Computed values

- SnAuLa in P63/mmc, No. 194: r²SCAN+rVV10 unit-cell volume (6 atoms) 159.2 Å³, volume per atom 26.54 Å³
- AlN in F-43m, No. 216: DFT-PBEsol volume of the conventional unit cell (Z = 4) 83.82 Å³
- CdMgSSe in P3m1, No. 156: DFT (r2SCAN) cell volume V 103.0 Å³, number of atoms in the cell 4, volume per atom 25.76 Å³
- CuSe in P4/nmm: r²SCAN+rVV10 conventional cell volume (4 atoms) 75.40 Å³
- Li3Ba2MgBi4 in P-4m2: r²SCAN+rVV10 cell volume V 284.6 Å³, number of atoms in the cell 10
- SnCaK4Se2Te2 in Pm, No. 6: PET-OMat-S+D3(BJ) (machine-learned potential) volume of the unit cell 401.5 Å³, number of atoms in the cell 10
- CuMg2TeO6 in P1: r²SCAN+U cell volume 106.8 Å³, number of formula units Z 1
- A15 V3Si in Pm-3n, No. 223: DFT-PBEsol volume of the conventional unit cell (Z = 2) 100.6 Å³
- Mg5S2Te3 in I-4m2: OFR2 cell volume V 561.0 Å³, number of formula units Z 2, volume per atom 28.05 Å³
- CoCuS2 in P21/m, No. 11: optB88-vdW volume of the unit cell 130.4 Å³, number of formula units Z 2
- Sc4TiN5 in I4/mmm: DFT (r2SCAN) volume of the conventional unit cell (Z = 2) 218.6 Å³
- Pb2CaSrS4 in Imma, No. 74: MACE-MPA-0 (machine-learned potential) cell volume V 848.5 Å³, number of formula units Z 4
- NaAgPtF6 in P312: DFT-PBEsol conventional cell volume (9 atoms) 137.8 Å³
- InZrSeS in R3m, No. 160: DFT (r2SCAN) unit cell volume (hexagonal axes) 295.7 Å³, number of atoms in the cell 12, volume per atom 24.64 Å³
- Hg2CdSeTe2 in C2, No. 5: DFT (r2SCAN) unit cell volume 377.7 Å³, number of atoms in the cell 12, volume per atom 31.47 Å³
- FeRb3H6 in Fm-3m, No. 225: B1WC cell volume 612.4 Å³, number of formula units Z 4
- InKS2 in C2/c, No. 15: DFT-PBEsol volume of the conventional unit cell 1775 Å³, number of formula units Z 16
- InNi4Pd in P-6m2, No. 187: DFT-PBEsol unit cell volume 76.56 Å³, number of atoms in the cell 6
- ZnSrTeO5 in C2/c, No. 15: DFT (r2SCAN) unit cell volume 434.1 Å³, number of atoms in the cell 32
- SnMn3C in Pm-3m, No. 221: DFT (r2SCAN) volume of the conventional unit cell 68.50 Å³, number of formula units Z 1
- BiPaO4 in R-3m: hybrid DFT (HSE06) unit cell volume (hexagonal axes, 18 atoms) 245.0 Å³
- SnNb4C2S in P-6m2, No. 187: DFT-PBEsol unit cell volume (Z = 1) 115.8 Å³
- Hg4Se3S in P-43m, No. 215: Stillinger-Weber (force field) cell volume V 218.8 Å³, number of formula units Z 1
- Al2Ga2PtIr3Zr4 in Imm2, No. 44: PET-OMAD-S (machine-learned potential) volume of the unit cell 406.9 Å³, number of formula units Z 2
- Ca(SCN)2 in C2/c: hybrid DFT (HSE06) volume of the unit cell 497.0 Å³, number of atoms in the cell 28
- Mo2STe3 in P3m1, No. 156: optB88-vdW cell volume V (6 atoms) 147.2 Å³, volume per atom 24.53 Å³
- Ti2NbPd in Fm-3m: AM05 volume of the conventional unit cell (16 atoms) 250.3 Å³, volume per atom 15.64 Å³
- rutile TiO2 in P42/mnm: rev-vdW-DF2 unit cell volume (Z = 2) 62.94 Å³, volume per atom 10.49 Å³
- ZnSi22P6H6 in R-3, No. 148: DFT (r2SCAN) unit cell volume (hexagonal axes) 2203 Å³, number of atoms in the cell 105
- Ti2ZrHfSi8 in Cm, No. 8: DFT-PBE unit cell volume (24 atoms) 371.6 Å³
- GeSiCSn in Pmm2, No. 25: PET-MAD-S 1.6 (machine-learned potential) unit cell volume (Z = 2) 146.0 Å³
- 1T-SnS2: rVV10 volume of the conventional unit cell (3 atoms) 70.76 Å³